MgAl2TiO6 in P-3m1, at the lattice parameters of MgAl2ZrO6 by r2SCAN meta-GGA -> calculated Eg (direct) 0.413 eV
CdHf2TeO8 in Cmmm by r2SCAN meta-GGA -> energy above the ground-state hull 34 meV per atom, atomization energy per atom 5.70 eV atom⁻¹, mass density 8.02 g/cc, ΔHf (incl. SOC) -2.456 eV atom⁻¹
C20H28MnNa2O26 in C2/m by HSE06 hybrid DFT -> maximum absolute local magnetic moment on Mn (atomic-sphere integration) 4.26 μB
LaYNi2Si2 in P-3m1 by r2SCAN meta-GGA -> interband ε2 at 0.5 eV 47, interband ε2 at 0.75 eV 56, interband ε2 at 1 eV 37, interband ε2 at 1.25 eV 20, interband ε2 at 1.5 eV 16, interband ε2 at 2 eV 10
CsV2Br8 in P-1 by r2SCAN+U+rVV10 -> average Bader charge of Cs 0.87 e, average Bader charge of V 1.63 e, average Bader charge of Br -0.52 e
Sc2SnTe in R3m by DFT (PBEsol) -> B0 62 GPa
Tl2Zn2Si8O19 in C2 by r2SCAN meta-GGA -> average Bader charge of Tl 0.83 e, average Bader charge of Zn 1.36 e, average Bader charge of Si 3.35 e, average Bader charge of O -1.64 e
Ta5WMo6 in Immm, V(Ta)^{0} defect (site 1 of 3), 24 atoms per supercell by r2SCAN meta-GGA -> avg. 1NN radial relaxation around the defect (+ outward, − inward) -0.051 Å, largest atomic shift in the host crystal 0.058 Å
NiPd2Sn4 in C2/m by r2SCAN meta-GGA -> interband ε2 at 0.5 eV 68, interband ε2 at 0.75 eV 59, interband ε2 at 1 eV 40, interband ε2 at 1.25 eV 32, interband ε2 at 1.5 eV 25, interband ε2 at 2 eV 24
RbK2Te3 in Cmcm by r2SCAN+rVV10 -> size of the K NMR quadrupolar coupling CQ 1.84 MHz, highest nuclear quadrupole resonance frequency of potassium 1.04 MHz
Pt4Si in I4/m by r2SCAN meta-GGA -> number of electrons in occupied 5d states per Pt atom 9.0, normalized first moment of the occupied Pt 5d projected density of states about EF -3.45 eV, number of electrons in occupied 3p states per Si atom 2.7, normalized first moment of the occupied Si 3p projected density of states about EF -5.93 eV
SrRhSn in P4/nmm by r2SCAN+rVV10 (remark: metallic, and in good metals electrons carry most of the heat) -> electronic thermal conductivity at 300 K from the Wiedemann–Franz law (r2SCAN) 20 W m-1 K-1, B/G ratio 1.95, longitudinal acoustic velocity 3.77 km/s, sound velocity vT (shear mode) 2.08 km/s, Debye-averaged speed of sound 2.32 km/s, θ_Debye 235 K, glass limit of κ_lat 0.51 W m-1 K-1
PdIn in Pm-3m, neutral Pd vacancy, Pd-rich by r2SCAN meta-GGA -> unrelaxed defect formation energy 0.93 eV, variation of the total magnetic moment 0.0 μB
MgZnHgO3 in P2/m, +1% axial strain in the [001] direction by DFT (PBEsol) -> lowest ω_opt(Γ) (< 0 if imaginary) 64.95 cm-1
Sc3HfCo8 in R3m by r2SCAN meta-GGA -> ΔEf -0.27 eV atom⁻¹
ScIn3S6 in R3 by r2SCAN meta-GGA -> electron density-of-states effective mass 0.60 m_e, effective density of states at the conduction band edge at 300 K 1.2e+19 cm^-3, energy distance from the lowest conduction band to the next 0.97 eV, hole effective mass 1.4 m_e, valence band DOS mass 3.9 m_e, effective DOS Nv (T = 300 K) 2e+20 cm^-3
InGaAs2 in I-42d by r2SCAN with spin–orbit coupling (remark: The undoped crystal's own electrons and holes change the coefficient by 10 μV/K or more up to 10¹⁸ per cm³ at 600 K and up to 10¹⁹ at 900 K, and the second set's often at heavier doping and lower temperature too. Those values, of which some even have their sign reversed, hang on the gap, and on giving electrons and holes the same relaxation time. r2SCAN usually makes a gap too narrow. HSE06 gives these bands a gap of 0.80 eV) -> undoped conductivity σ divided by scattering time τ at 300 K 0.00024 ×10¹⁸ per Ω m s, undoped conductivity σ divided by scattering time τ at 600 K 0.044 ×10¹⁸ per Ω m s, undoped conductivity σ divided by scattering time τ at 900 K 0.31 ×10¹⁸ per Ω m s
TiSeI in P21/c by r2SCAN+rVV10 -> B0 23 GPa
Ca3Mg in P4/mmm by r2SCAN meta-GGA -> mean atoms-in-molecules (AIM) basin volume for Ca 30.2 Å³, mean atoms-in-molecules (AIM) basin volume for Mg 59.0 Å³
Ba3Si2As4 in C2/c, n-type carriers by r2SCAN with spin–orbit coupling (remark: The undoped crystal's own electrons and holes change the coefficient by 10 μV/K or more up to 10¹⁸ per cm³ at 900 K, and the second set's often at heavier doping and lower temperature too. Those values hang on the gap, and on giving electrons and holes the same relaxation time. r2SCAN usually makes a gap too narrow. HSE06 gives these bands a gap of 1.32 eV) -> S at carrier concentration 1e+18 cm⁻³ and T = 300 K -424 μV K⁻¹, S at carrier concentration 1e+19 cm⁻³ and T = 300 K -232 μV K⁻¹, S at carrier concentration 1e+20 cm⁻³ and T = 300 K -90 μV K⁻¹, S at carrier concentration 1e+21 cm⁻³ and T = 300 K -33 μV K⁻¹
BaPt3Ga2 in P6/mmm by r2SCAN meta-GGA -> number of electrons in occupied 4p states per Ga atom 2.3, normalized first moment of the occupied Ga 4p projected density of states about EF -4.00 eV
VSnS2Se2 in P-3m1 by vdW-DF-cx -> electronic density of states near the Fermi level (within about 0.2 eV) 0.286 states/eV per atom, spin polarisation in the vicinity of the Fermi level 82.36 %, largest local spin magnetic moment μ_spin 1.217 μB
Li3Sc5Se8 in R-3m by anisotropic Eliashberg theory in r2SCAN -> Tc (anisotropic Eliashberg, r2SCAN, any SOC correction included) 0.0 K
Mg3Hf2Zr2 in Cmmm by r2SCAN meta-GGA -> number of interstitial electrons per formula unit 0.13
Ba7Nb(BO3)6 in R-3 by r2SCAN meta-GGA -> number of electrons in occupied 2p states per O atom 5.0, band center ε_2p − E_VBM of occupied O states -4.92 eV
(10-10) Mg3CuAl3Ge2 surface in P-62m, film 5.8 angstroms in thickness by r2SCAN+D3(BJ) -> surface energy per unit area 1.20 J/m2
Ag2CdSiTe4 in I-42m, F(Te) defect, in the growth regime where the defect forms most readily by r2SCAN+rVV10 with HSE06 band edges (remark: further charges may be stable) -> E_form (EF at midgap) 1.78 eV
Mg4RhZn in P4/mmm by SevenNet-l3i5 (machine-learned potential) -> lowest ω_opt(Γ) (< 0 if imaginary) 58.12 cm-1
YbIrIn5 in P4/mmm by r2SCAN meta-GGA -> interband ε2 at 0.5 eV 51, interband ε2 at 0.75 eV 43, interband ε2 at 1 eV 33, interband ε2 at 1.25 eV 29, interband ε2 at 1.5 eV 28, interband ε2 at 2 eV 23
Rb6O in P63/m by r2SCAN meta-GGA -> mass density 1.82 g/cc
TaCo3Zn2 in P4/mmm by DFT (PBEsol) -> mass density 11.08 g/cc, average nearest-neighbor distance 2.504 Å, lattice parameter along the a axis 2.987 Å, length of lattice vector c 8.207 Å, mean Ta-site bond distance (CN = 8) 2.531 Å
Ni3Pt in C2/m by r2SCAN meta-GGA -> real permittivity ε′ at 633 nm -14, imaginary part of the dielectric function at 633 nm 24